First-principles data

1. Mo4Si3Ge in C2/m: DFT-PBEsol (remark: doubtful: it relaxed to a cell whose proportions differ from the given one's by over 8%) bulk modulus K 205 GPa
2. rhombohedral As4S10 in R3c, no. 161: DD-RSH-CAM with spin-orbit coupling calculated DD-RSH-CAM minimum direct gap minus fundamental gap 0.00 eV
3. cubic BeCd3Te4 in P-43m, no. 215: r2SCAN+rVV10 and r2SCAN (remark: signs depend on the cell's orientation) e14 0.05 C m⁻²
4. monoclinic CoMgAs2O7 in P2_1/c, no. 14: hybrid DFT (HSE06) calculated Eg (direct) 4.04 eV
5. Sb1.5Bi0.5S3 in Pnma, no. 62, statistically disordered mixed crystal: hybrid DFT (HSE06) energy gap Eg from the VBM to the CB valley at k ≈ (0, 0.26, 0) 2.10 eV, energy gap Eg from the VBM to the CB valley at k ≈ (0.33, 0, 0) 2.22 eV
6. PtGeS4 in C2/m, at 300 K: r2SCAN+rVV10 κL along a in a single 100 nm grain 1.4 W m⁻¹ K⁻¹, intragranular κ_lat along the b axis (grain size 100 nm) 18 W m⁻¹ K⁻¹, c-axis lattice thermal conductivity of a single 100 nm grain 15 W m⁻¹ K⁻¹
7. tetragonal BiAg2BaSb in P4/nmm, no. 129: r2SCAN+rVV10 energy width ΔE of the hyperbolic window 0.72 eV, average interband contribution to Im(ε) in the 800–2500 nm range 13
8. tetragonal Ga2Ti2Y in I4/mmm, no. 139: DFT (r2SCAN) principal EFG component Vzz at the Ga site -1.76 ×10²¹ V/m², EFG asymmetry (Ga) 0.00, magnitude of e²qQ/h at the Ga site 7.27 MHz, highest ν_NQR(Ga) 3.64 MHz
9. Rb2FeO4 in Cmcm, spins ferromagnetic: AM05 average volume per atom 19.7 A^3/atom
10. orthorhombic Be2PH in Pmc2_1, no. 26: r2SCAN+rVV10 calculated Eg (direct) 2.87 eV
11. hexagonal Mn5Zn3O8 in P6_3mc, no. 186: r2SCAN+U shear modulus of elasticity 31 GPa, Young modulus 85 GPa
12. trigonal ZnYCsCl6 in P312, no. 149: r2SCAN+rVV10 E_hull 60 meV/atom, crystal binding energy relative to isolated atoms 3.82 eV atom⁻¹, ρ_calc 2.84 g/cm^3